Computed values

* Al6Ir5La3 (Pmmn): r²SCAN resistivity times mean free path along worst axis 64.6 ×10⁻¹⁶ Ω m²
* Ti5Sn3O (P63/mcm): r²SCAN resistivity times mean free path along worst axis 37.0 ×10⁻¹⁶ Ω m²
* Mn2Eu2BaO7 (Cmcm): r2SCAN+U resistivity times mean free path along worst axis 64.7 ×10⁻¹⁶ Ω m², spin polarisation of current 100 %
* PdSbO4 (I4_1md): r²SCAN resistivity times mean free path along worst axis 64.7 ×10⁻¹⁶ Ω m², spin polarisation of current 100 %
* NiMgBN (P4/nmm): r²SCAN resistivity times mean free path along worst axis 334 ×10⁻¹⁶ Ω m²
* CaC2-type lanthanum dicarbide: r²SCAN resistivity times mean free path along worst axis 14.7 ×10⁻¹⁶ Ω m²
* Zn2Rh4FeSi (P4/mmm): r²SCAN resistivity times mean free path along worst axis 26.5 ×10⁻¹⁶ Ω m², spin polarisation of current 38 %
* Ir2ScY (Cmmm): r²SCAN resistivity times mean free path along worst axis 24.6 ×10⁻¹⁶ Ω m²
* Ba6GeO2 (C2/m): r2SCAN+rVV10 resistivity times mean free path along worst axis 256 ×10⁻¹⁶ Ω m², spin polarisation of current 79 %
* CuPd3Ca6 (P2_1/m): r²SCAN resistivity times mean free path along worst axis 40.7 ×10⁻¹⁶ Ω m²
* Co2Mn5Cr (I4/mmm): r²SCAN resistivity times mean free path along worst axis 22.9 ×10⁻¹⁶ Ω m², spin polarisation of current 24 %
* Ba2CuAu3As4 (P-4m2): r²SCAN resistivity times mean free path along worst axis 60.2 ×10⁻¹⁶ Ω m²